Calculated properties

formula, space group, theory, remark, result
CuIn2GeO6, Ibca, r2SCAN, -, maximum local magnetic moment 0.67 μ_B; J_s 0.00 T; ferromagnetic stabilization energy relative to the lowest competing magnetic order -4 meV per magnetic atom
Li2MnSiO4(O2), No. 11, HSE06, -, maximum local magnetic moment 2.62 μ_B; J_s 0.00 T; ferromagnetic stabilization energy relative to the lowest competing magnetic order -12 meV per magnetic atom
MnNb3S6, No. 156, r²SCAN+rVV10, -, maximum local magnetic moment 4.05 μ_B; J_s 0.05 T; magnitude of the spin polarisation P at the Fermi energy 56 %; ferromagnetic stabilization energy relative to the lowest competing magnetic order -29 meV per magnetic atom
TiV2O4, Fmm2, r²SCAN+U, -, maximum local magnetic moment 2.02 μ_B; J_s 0.00 T; ferromagnetic stabilization energy relative to the lowest competing magnetic order -279.8 meV per magnetic atom
Pb7TcS24, No. 8, r²SCAN+rVV10, the magnetic order is undecided, maximum local magnetic moment 1.85 μ_B; J_s 0.04 T; ferromagnetic stabilization energy relative to the lowest competing magnetic order -4 meV per magnetic atom
Gd2Fe2I, No. 194, PBEsol, the magnetic order is undecided, maximum local magnetic moment 7.03 μ_B; J_s 1.29 T; magnitude of the spin polarisation P at the Fermi energy 12 %; ferromagnetic stabilization energy relative to the lowest competing magnetic order -35 meV per magnetic atom
Nb2FeC, No. 166, r2SCAN, -, maximum local magnetic moment 2.89 μ_B; J_s 0.47 T; magnitude of the spin polarisation P at the Fermi energy 18 %; ferromagnetic stabilization energy relative to the lowest competing magnetic order 6 meV per magnetic atom
Sc3S2, No. 166, r²SCAN+rVV10, -, maximum local magnetic moment 0.23 μ_B; J_s 0.12 T; magnitude of the spin polarisation P at the Fermi energy 37 %; ferromagnetic stabilization energy relative to the lowest competing magnetic order 5 meV per magnetic atom